Computed values

HSE06 with spin–orbit coupling gives Si0.875Ge0.125/Si0.65625Ge0.34375 on Si(001) a conduction band lineup (Si0.65625Ge0.34375 measured from Si0.875Ge0.125) of 0.080 eV, a valence band lineup (Si0.875Ge0.125 measured from Si0.65625Ge0.34375) of -0.227 eV, a calculated band gap of Si0.875Ge0.125 of 1.022 eV and a calculated band gap of Si0.65625Ge0.34375 of 0.875 eV.

DFT (r2SCAN) gives orthorhombic CaMnB4 [Pbam] a maximum spin moment within an atomic sphere of 2.09 μ_B and a stabilization energy of the best altermagnetic state over the best competing magnetic state of -59 meV per magnetic atom.

r2SCAN+rVV10 predicts that LiTlAgCl5 [C2/c] has a nearest-neighbour bond length d(Li–Cl) of 2.36 Å, a nearest-neighbour bond length d(Ag–Cl) of 2.55 Å and a nearest-neighbour bond length d(Tl–Cl) of 2.57 Å.

DFT (r2SCAN) gives tetragonal KAc4F13 [I-4] a volume of 16 Å³ per atom.

strained cells' levels (r2SCAN, without spin-orbit coupling) predicts that Bi2Nb3Te5 [R3m] has a hole deformation potential of 0.7 eV.

DFT (r2SCAN) predicts that trigonal RbNaPuF6 [P-31c] has an energy above the convex hull of 73 meV per atom, an atomisation energy per atom of 4.64 eV/atom, a mass per unit volume of 4.25 g/cm³ and an energy of formation including the spin-orbit interaction of -3.504 eV/atom.

DFT (r2SCAN) predicts that reedmergnerite (NaSi3BO8) has an electron Fröhlich parameter αe of 2.37, a polaronic binding energy of a conduction electron of 190 meV, an electron polaron effective mass of 0.82 m0, a hole Fröhlich parameter αh of 11.1 and a mean longitudinal optical phonon energy of 78 meV.

DFT (r2SCAN) predicts that tetragonal Ti5Ru3 [P4/mmm] has a B0 of 189 GPa.

r2SCAN+rVV10 predicts that monoclinic Sr5SnTe6 [C2/m] (temperature: 300 K) has a wavenumber below which vibrational modes carry 50% of the heat current of 40 cm^-1 and a wavenumber below which vibrational modes carry 90% of the heat current of 93 cm^-1.

DFT (r2SCAN) predicts that Mn3Ni2Si [Fd-3m] has a net spin moment of 0.7 μB/atom.

r2SCAN+rVV10 predicts that monoclinic AgGaGe2Se6 [Cc] has an elastic stiffness C11 of 42.7 GPa, an elastic stiffness C12 of 22.6 GPa, an elastic stiffness C13 of 11.8 GPa, an elastic stiffness C22 of 58.7 GPa, an elastic stiffness C23 of 15.9 GPa and an elastic stiffness C33 of 59.5 GPa.

HISS predicts that the (11-20) rhombohedral Co4ZnGa3 surface [R-3m] (film thickness 6.0 Å) has a largest on-site spin moment of 1.806 μ_B.